Calculated properties

[r2SCAN+rVV10] Bi2OSe2 (P4/nmm): volume of the unit cell = 238.6 Å³, number of formula units Z = 2